First-principles data

* zirconium monoboride (ZrB) (R-3m, rhombohedral): r2SCAN net moment 0.00 μB per atom
* NiCa₂ (Cmcm, orthorhombic): r2SCAN net moment 0.00 μB per atom
* Ga₃Sc₁₀Sb₃ (P-62m, hexagonal): r2SCAN net moment 0.05 μB per atom
* TiScMnO₅ (P4mm, tetragonal): r2SCAN+U (remark: the magnetic order is undecided) net moment 0.50 μB per atom
* Ag3SbO3 (R-3): r2SCAN+rVV10 net moment 0.00 μB per atom
* AgHgTeCl (Pbam): r2SCAN+rVV10 net moment 0.00 μB per atom
* manganese tetraboride (MnB₄) (Immm, orthorhombic), under +4.5% shear between [001] and [100]: v2-sregTM net moment 0.12 μB per atom
* ZnMn₂C (11-20) surface (R-3m, rhombohedral), film 7.0 angstroms in thickness: PBEsol net moment 1.04 μB per atom
* GaZnN₂ (R3m, rhombohedral): r2SCAN net moment 0.00 μB per atom
* K6PtF12 (R-3): r2SCAN net moment 0.11 μB per atom
* vanadyl molybdate (VMoO₅) (Cm, monoclinic): r2SCAN+U+rVV10 net moment 0.14 μB per atom
* Ta3MoS8 (Cm): r2SCAN+rVV10 net moment 0.00 μB per atom
* SrTi4V3O12 (C2/m): r2SCAN+U net moment 0.00 μB per atom
* Sc4Co3Pd (P4/mmm): r2SCAN net moment 0.17 μB per atom
* In₄Nd₃Ge (I4/mcm, tetragonal): r2SCAN (remark: 4f moments left out) net moment 0.00 μB per atom
* Ni₉Mn₂V (P4/mmm, tetragonal): r2SCAN net moment 0.00 μB per atom
* Fe2(S2)(SO4)2·22H2O (P-1): HSE06+D3 (remark: the magnetic order is undecided) net moment 0.00 μB per atom
* MnAuTe4 (P21/c): r2SCAN net moment 0.00 μB per atom
* NiMnNb (Amm2, orthorhombic): r2SCAN net moment 0.37 μB per atom
* Co2Sn3 (R-3c): r2SCAN net moment 0.33 μB per atom
* U₂PaNa₂Se₆ (C2/m, monoclinic): r2SCAN+rVV10 net moment 0.64 μB per atom
* UMg₃N₄ (Cmmm, orthorhombic): r2SCAN net moment 0.00 μB per atom
* Fe6GaGe (P4/mmm), +3% biaxial strain in the (001) plane, other dimensions held: PBEsol net moment 1.69 μB per atom
* NiPt₂Fe₃ (C2/m, monoclinic), at 9 gigapascals: r2SCAN-L net moment 1.61 μB per atom